Calculated properties

According to r2SCAN+rVV10, YBiTe3 (R3m) (at 300 K) has a κ_lat of 2.2 W/m-K, an isotopically pure lattice thermal conductivity of 2.2 W/m-K, a lattice contribution to the thermal conductivity with 100 nm grains of 1.5 W/m-K, a phonon thermal diffusivity Dph of 1.9 mm²/s, an isochoric heat capacity Cv of 1.17 MJ/(m³ K) and a heat-capacity-weighted mean anharmonic linewidth relative to frequency (%) of 1.5. At the DFT-r2SCAN level, Mg6Rh (Cmcm) shows an interband part of Im ε(ω) at a photon energy of 0.5 eV of 105, an interband part of Im ε(ω) at a photon energy of 0.75 eV of 51, an interband part of Im ε(ω) at a photon energy of 1 eV of 41, an interband part of Im ε(ω) at a photon energy of 1.25 eV of 29, an interband part of Im ε(ω) at a photon energy of 1.5 eV of 20 and an interband part of Im ε(ω) at a photon energy of 2 eV of 15. According to DFT-r2SCAN, Hf3Ni4Bi2Sb2 (I-42m) has a C11 of 212 GPa, a C12 of 69.6 GPa, a C13 of 66.5 GPa, a C33 of 202 GPa, a C44 of 59.8 GPa and a C66 of 67.6 GPa. According to r2SCAN+U, LiCdCoF6 (C2/c) has a density ρ of 4.54 g/cm3.